Calculated properties

orthorhombic Al1 As4 Mn3 Mo1 [Pmn2$_1$] by r2SCAN+rVV10 → site magnetic moment (max.) 3.76 μB, magnetisation μ$_{0M}$ 0.80 T, magnitude of the spin polarization at the Fermi level 6 %, lowest energy among non-FM spin configurations, referenced to FM 12 meV per magnetic atom
monoclinic Ga2 Mg1 Na4 O8 Sn1(10-1) slab [P2/m] by r2SCAN+rVV10 → surface energy σ 0.95 J m⁻²